Crystal & Symmetry & Method & Result \\
\hline
AcTcSi & P4/nmm & DFT (r2SCAN) & unit cell volume 142.1 Å³; number of formula units Z 2 \\
Zn$_4$Se$_3$Te & No. 38 & optB88-vdW & volume of the conventional unit cell (16 atoms) 410.1 Å³ \\
Ni3CuGa3Al & R3 & DFT (r2SCAN) & cell volume (hexagonal axes) 297.6 Å³; number of formula units Z 3 \\
ReHfSe$_2$Te$_2$ & No. 187 & DFT-LDA & cell volume 141.5 Å³; number of formula units Z 1 \\
ZrHfSr$_2$Sb$_4$ & No. 10 & PET-OMat-S (machine-learned potential) & conventional cell volume 243.0 Å³; number of atoms in the cell 8; volume per atom 30.38 Å³ \\
Ag$_3$Cu$_9$Ti$_4$ & No. 221 & DFT (r2SCAN) & unit cell volume 218.9 Å³; number of formula units Z 1; volume per atom 13.68 Å³ \\
rocksalt ZnTe & - & DFT (PBEsol) & unit cell volume 181.2 Å³; number of atoms in the cell 8 \\
CuZrGe$_2$ & No. 129 & DFT (r2SCAN) & volume of the unit cell (Z = 2) 132.0 Å³ \\
CSi$_7$ & No. 6 & DFT (r2SCAN) & unit cell volume (Z = 1) 138.6 Å³; volume per atom 17.33 Å³ \\
Bi$_2$MgCa & No. 129 & DFT (PBEsol) & cell volume (Z = 2) 229.8 Å³ \\
rhombohedral alite (Ca$_3$SiO$_5$) & - & DFT (r2SCAN) & unit-cell volume (hexagonal axes) 1103 Å³; number of formula units Z 9 \\
Tl2GeS3 & P-1 & hybrid DFT (HSE06) & cell volume (Z = 2) 352.4 Å³ \\
MoAsBr & P-6m2 & DFT-LDA & volume of the unit cell (Z = 2) 112.0 Å³; volume per atom 18.67 Å³ \\
CoPbBaGe$_2$ & No. 107 & optB88-vdW & unit cell volume (10 atoms) 234.5 Å³ \\
Hf2MnAu9 & P4/mmm & optPBE-vdW & volume of the conventional unit cell 223.2 Å³; number of formula units Z 1; volume per atom 18.60 Å³ \\
NiCoSi$_2$ & No. 31 & DFT-LDA & volume of the conventional unit cell (Z = 2) 91.04 Å³ \\
CoVB$_3$ & No. 63 & DFT (r2SCAN) & unit cell volume 162.2 Å³; number of formula units Z 4 \\
Ca$_2$Ba & No. 139 & DFT (r2SCAN) & volume of the conventional unit cell (6 atoms) 302.5 Å³ \\
VClOF6 & Pm & r²SCAN+D4 & unit cell volume 135.3 Å³; number of formula units Z 1 \\
Cd$_4$S$_3$Se & No. 156 & Stillinger-Weber (force field) & unit-cell volume 408.4 Å³; number of formula units Z 2 \\
CaSb$_2$ & No. 11 & DFT-LDA & unit cell volume (6 atoms) 159.9 Å³ \\
NiO & No. 131 & DFT (r2SCAN) & volume of the conventional unit cell (4 atoms) 38.59 Å³ \\
Ga$_2$BaO$_4$ & No. 227 & MS-B86bl & cell volume V (56 atoms) 769.7 Å³; volume per atom 13.74 Å³ \\
YBO$_3$ & No. 167 & DFT (PBEsol) & volume of the unit cell (hexagonal axes) 352.2 Å³; number of formula units Z 6 \\
Sn$_6$Mn$_6$Tm & No. 191 & DFT (r2SCAN) & volume of the conventional unit cell 248.4 Å³; number of atoms in the cell 13; volume per atom 19.11 Å³ \\
Al$_4$AsSb$_3$ & No. 215 & PET-OMat-S (machine-learned potential) & unit cell volume 227.7 Å³; number of atoms in the cell 8 \\
ScLa$_2$Si$_2$ & No. 127 & r²SCAN+rVV10 & unit-cell volume 253.5 Å³; number of formula units Z 2; volume per atom 25.35 Å³ \\
Ag$_2$Cu$_2$Ni & No. 8 & DFT (PBEsol) & conventional cell volume (10 atoms) 132.7 Å³; volume per atom 13.27 Å³ \\
MoTl$_2$Br$_4$ & No. 123 & r²SCAN+U & unit cell volume (7 atoms) 251.3 Å³; volume per atom 35.90 Å³ \\
Ba3P14 & P-1 & r²SCAN+rVV10 & cell volume 500.0 Å³; number of atoms in the cell 17 \\
AgPd$_2$Sc & No. 123 & DFT (r2SCAN) & unit cell volume 64.96 Å³; number of formula units Z 1 \\
Bi$_2$Sn$_2$Ni$_3$ & No. 8 & PET-OMat-S (machine-learned potential) & unit-cell volume 276.5 Å³; number of formula units Z 2 \\